Calculated properties

rigid-ion Morse (force field) run on Al2Ge2O7(001) surface (No. 15), 4.6 Å slab finished: surface energy σ = 2.07 J/m²
DFT-HSE06 run on CuPd2Pt(001) surface (No. 63), 7.6 Å slab (remark: doubtful: it includes the strain energy of another functional's geometry) finished: surface energy σ = 1.58 J/m²
DFT-r2SCAN run on IrBa6O2(010) surface (No. 12), 6.5 Å slab finished: surface energy σ = 0.38 J/m²
DFT-r2SCAN run on ordered Sn0.025Ge0.625Si0.35(110) surface (No. 81) finished: surface energy σ = 1.26 J/m²
DFT-PBEsol run on Ag2BaBSe4(100) surface (No. 121), 6.8 Å slab finished: surface energy σ = 0.43 J/m²
DFT-r2SCAN run on Rh2NiSn (Fm-3m), (110) surface finished: surface energy σ = 1.57 J/m²
DFT-r2SCAN run on Pd3Ba4(100) surface (No. 220) (remark: perhaps lowered by a distortion) finished: surface energy σ = 0.51 J/m²
DFT-r2SCAN run on Al3Ga5GeO14(01-2) surface (No. 1) finished: surface energy σ = 1.42 J/m²
DFT-r2SCAN run on PtZr4Si4(104) surface (No. 38) finished: surface energy σ = 2.04 J/m²
SevenNet-l3i5 (machine-learned potential) run on Li3TaO4 (C2/m), (010) surface, 6.1 Å film finished: surface energy σ = 1.01 J/m²
r²SCAN+U run on Fe2NiO4(001) surface (No. 12) (remark: may be polar) finished: surface energy σ = 1.39 J/m²
DFT-r2SCAN run on Co4Pt3 (I4/mmm), (107) surface (remark: perhaps lowered by a distortion) finished: surface energy σ = 1.77 J/m²